Simulation summary

We ran r2SCAN on trigonal Ca1 Cu4 S4 Sr1 in P3̄m1, No. 164 and found that its unit-cell volume is 178.0 Å³, its number of formula units Z is 1 and its volume per atom is 17.80 Å³. We ran PBEsol on tetragonal B2 H8 K7 Rb2 in I4̄m2, No. 119 and found that its unit-cell volume is 1327 Å³ and its number of formula units Z is 2. When tetragonal Mg4 Ru4 Y5 in I4/m, No. 87 is calculated with r2SCAN, the unit-cell volume is 554.1 Å³ and the number of formula units Z is 2. When tetragonal Ag1 Au1 Zr2 in P4mm, No. 99 is calculated with WC, the unit-cell volume (Z = 1) is 77.65 Å³. When orthorhombic Cu1 In1 Se2 Te1 Zr1 in Cmcm, No. 63 is calculated with r²SCAN+rVV10, the unit-cell volume (24 atoms) is 597.8 Å³. When LiYS2 in Cm is calculated with r2SCAN, the unit-cell volume is 827.6 Å³ and the number of formula units Z is 10. We ran r2SCAN on triclinic Cd8 Hf6 Mn7 in P1̄, No. 2 and found that its unit-cell volume (Z = 1) is 393.8 Å³ and its volume per atom is 18.75 Å³. When double perovskite Cs₂NaYBr₆ is calculated with PBEsol, the unit-cell volume is 1413 Å³ and the number of atoms in the cell is 40.